DFT results

CrMnRh$_4$Al$_2$ [P4/mmm] by r²SCAN => states at the Fermi level per eV per atom of its element (Cr 3d) 0.67, states at the Fermi level per eV per atom of its element (Mn 3d) 0.12, states at the Fermi level per eV per atom of its element (Rh 4d) 0.42, states at the Fermi level per eV per atom of its element (Al 3p) 0.081
LiPu$_3$Br$_8$ [R$\bar{3}$m] by r2SCAN+rVV10 => site moments (Pu) 5.28 μB
K$_2$AlF$_5$(101) surface [P4/mmm], 2 F termination above KAl, from the bulk band edges by r²SCAN => surface electron affinity 1.1 eV
Li4AuTl3 [P4/mmm] by r²SCAN => states at the Fermi level per eV per atom of its element (Au 5d) 0.049, states at the Fermi level per eV per atom of its element (Tl 6s) 0.077, states at the Fermi level per eV per atom of its element (Tl 6p) 0.56
ZnGeN2 [I-42d] by r²SCAN => net magnetic moment 0.0 μB/atom
ordered In$_{1.5}$Ga$_{0.5}$O$_3$ [Cmc2$_1$] by r²SCAN => electron Frohlich coupling 1.08, electron polaron binding 64 meV, electron polaron mass 0.24 m_e, hole Frohlich coupling 4.35, hole polaron binding 272 meV, mean longitudinal polar phonon 58 meV
LiPrGe [P$\bar{6}$2m], negative charge carriers (e⁻) by HSE06 => Seebeck coefficient at 300 K (doping 1e+18 per cm³) -34 μV/K, Seebeck coefficient at 300 K (doping 1e+20 per cm³) -40 μV/K
CoBiSe [Pmn21] by PBEsol => lowest optical phonon at the zone centre (negative if imaginary) 84.06 cm⁻¹
Al5NPAs3 [R3m], at 1.5 GPa by r²SCAN => volume 19 Å³/atom
Rh$_3$IrGe$_4$ [Pm] by r²SCAN => electrons per atom (filled shells, Ge 4p) 2.6, band centre from the Fermi level (filled shells, Ge 4p) -3.87 eV
Fr(NH$_3$)NH$_2$ [Pnma] by r²SCAN => field gradient Vzz (Fr) -13.8 ×10²¹ V/m², field gradient's asymmetry (Fr) 0.08
Ca$_2$GeS$_4$ [P2$_1$/m], +2.4% uniaxial strain along [001], other dimensions held by SCAN+rVV10 => calculated band gap 2.5 eV